When monoclinic C12H28Cd3N30O2 [No. 5] is calculated with r2SCAN+rVV10, the electron effective mass me* at 2° from c is 1.1 m_e, the effective mass of electrons at an angle of 2° to the normal of the (100) plane is 7.4 m_e and the me*[010] is 15 m_e.
We ran r2SCAN and HSE06 on tetragonal barium cerium zinc sulfide BaCe2ZnS5 [No. 140] and found that its ν of the strongest IR band is 133 cm⁻¹, its integrated molar absorption coefficient of the strongest IR band is 1694 km/mol, its total infrared intensity is 4555 km/mol and its largest ωLO among the polar modes is 392 cm⁻¹.
We ran r2SCAN+SOC on holes in monoclinic Sn2OF2 [No. 12] and found that its Seebeck coefficient (1e+18 cm⁻³ doping, 300 K) is 639 uV/K, its Seebeck coefficient (1e+19 cm⁻³ doping, 300 K) is 441 uV/K, its Seebeck coefficient (1e+20 cm⁻³ doping, 300 K) is 245 uV/K and its Seebeck coefficient (1e+21 cm⁻³ doping, 300 K) is 75 uV/K.
We ran r2SCAN on hexagonal Zr3NiIr2Al3 intermetallic [No. 189] and found that its minimum nickel–aluminum bond distance d_min is 2.46 Å, its minimum iridium–aluminum bond distance d_min is 2.73 Å and its minimum zirconium–iridium bond distance d_min is 2.77 Å.
We ran HSE06+SOC on electrons in orthorhombic STO [No. 74] and found that its Seebeck coefficient (1e+18 cm⁻³ doping, 900 K) is -751 uV/K, its Seebeck coefficient (1e+19 cm⁻³ doping, 900 K) is -553 uV/K, its Seebeck coefficient (1e+20 cm⁻³ doping, 900 K) is -356 uV/K and its Seebeck coefficient (1e+21 cm⁻³ doping, 900 K) is -169 uV/K.
We ran r2SCAN on tetragonal CrCo2Ni9 intermetallic [No. 123] and found that its intensity reflection coefficient at 450 nm is 64 %, its intensity reflection coefficient at 550 nm is 66 %, its intensity reflection coefficient at 633 nm is 68 % and its intensity reflection coefficient at 650 nm is 68 %.
We ran r2SCAN+rVV10 on monoclinic rubidium tetrachloroaurate [No. 15] (at T = 300 K) and found that its cubic anharmonic force as a percentage of the harmonic force at classical thermal displacements is 20, its Γ_4ph as a percentage of Γ_total for heat-carrying phonons is 17 and its 100 × κC/(κP + κC) is 31.
When monoclinic manganese scandium fluoride MnScF7 [No. 4] is calculated with r2SCAN+U, the E above hull is 0.0 meV atom⁻¹ and the mass density is 3.59 g/cm³.
When orthorhombic Sc2ZrAg intermetallic [No. 44] is calculated with r2SCAN, the ε2 at 3 eV excluding the intraband (Drude) term is 9.5 and the ε2 at 5 eV excluding the intraband (Drude) term is 4.3.
When monoclinic zirconium pyroarsenate [No. 15] (at T = 300 K) is calculated with r2SCAN, the median mean free path of heat-carrying phonons is 33 nm, the median group velocity of heat-carrying phonons is 2.7 km s⁻¹ and the median lifetime of the phonons responsible for heat conduction is 11 ps.
We ran r2SCAN on triclinic cesium lithium titanium oxide Cs2Li2TiO4 [No. 2] and found that its mean atomic volume is 17.1 Å^3/atom.
When monoclinic TlCoS2O8 [No. 12] is calculated with r2SCAN+U, the a-axis electron effective mass is 3.2 m_e and the me*[010] is 6.4 m_e.
When Tl3CeAc2Se6 [C2/m] is calculated with r2SCAN+rVV10, the E above hull is 23 meV atom⁻¹, the E_coh is 4.56 eV per atom and the mass density is 7.08 g/cm³.
We ran optB88-vdW on tetragonal tantalum tetratelluride [No. 124] (uniaxial strain ∥ [001]: +1.6%) (remark: without LO-TO splitting) and found that its ω_max(Γ) is 169 cm⁻¹.
We ran r2SCAN on triclinic Hf2ON2 [No. 1] and found that its C45 is 8.8 GPa, its C46 is 0.7 GPa and its C56 is -0.5 GPa.
When monoclinic Sr3Pd4In2 intermetallic [No. 12] is calculated with r2SCAN, the formation energy per atom is -0.70 eV per atom.